First-principles data

Formula, Space group, System, Theory, Remark, Result
Ba2TaN3, Cmce, -, r2SCAN, -, energy of formation -1.32 eV/atom
sodium tellurate, "I4/mmm, tetragonal", -, PBEsol, -, lowest optical phonon at the zone centre (negative if imaginary) 49.74 cm⁻¹; mean electronic relative permittivity 3.477; long-wavelength refractive index (mean over directions) 1.865; birefringence (extraordinary less ordinary index) -0.147
BaZnO2, P3121, -, r2SCAN, -, bulk modulus 93 GPa
8H hexagonal perovskite Ba2CrTaO6, -, -, r²SCAN+U, -, gap slope with pressure -24.0 meV/GPa; calculated gap slope with log volume 3.67 eV; calculated least direct gap slope with log volume 3.49 eV; log moment slope with log volume 0.25; hydrostatic bulk modulus 152 GPa
Hg2CdO2(SO4), "P-1, triclinic", n-type conduction, r²SCAN + SOC, -, Seebeck coefficient at 600 K (doping 1e+18 per cm³) -498 μV/K; Seebeck coefficient at 600 K (doping 1e+19 per cm³) -303 μV/K; Seebeck coefficient at 600 K (doping 1e+20 per cm³) -128 μV/K
wolframite-type magnesium tungstate, "P2/c, monoclinic", "C dopant on an O site, 4g (0.28, 0.39, 0.06)", r²SCAN with HSE06 band edges, further charges may be stable, unpaired electrons (charge +4) 0.00; unpaired electrons (charge +2) 0.00; unpaired electrons (charge -1) 1; unpaired electrons (charge -2) 0.00
MgSnTe2, "R-3m, rhombohedral", -, r²SCAN+rVV10, -, calculated band gap with spin-orbit coupling 0.00 eV
ordered In0.8Ga0.2Sn, "Cmmm, orthorhombic", -, r2SCAN, -, absorption of a small sphere in water (400 to 700 nm) 4.2 μm²/μm³; absorption of a small sphere in water (700 to 1350 nm) 1.2 μm²/μm³
YGeSbO5, Pbca, -, r2SCAN, -, energy of formation -2.40 eV/atom
CuFe5Se8, "F-43m, cubic", -, r2SCAN, doubtful: the cell isn't fully relaxed, calculated band gap 0.00 eV
monoclinic hafnium oxide, -, pair made of the O vacancy and a Nb dopant on a Hf site, HSE06, -, transition level above valence band (+3/+2) 3.05 eV; transition level below conduction band (+3/+2) 2.64 eV; transition level above valence band (+2/+1) 3.51 eV; transition level below conduction band (+2/+1) 2.18 eV; transition level above valence band (+1/0) 3.87 eV; transition level below conduction band (+1/0) 1.81 eV
WMoGe2Si2, Cm, -, HSE12s+SOC, -, density of states within about 0.2 eV of the Fermi level 0.064 states/eV per atom